ZnAg$_2$SiTe$_3$S (#8) / AMSET without the carriers' screening of phonons (r2SCAN's bands fitted to HSE06's, with spin-orbit coupling) / n-type Seebeck coefficient S (10¹⁹ cm⁻³, 900 K, AMSET): -249 uV/K / polar optical phonon scattering rate of electrons in the pure crystal at 900 K: 84.3 per ps / relative contribution of polar optical phonons to electron scattering in the pure crystal at 900 K: 90 %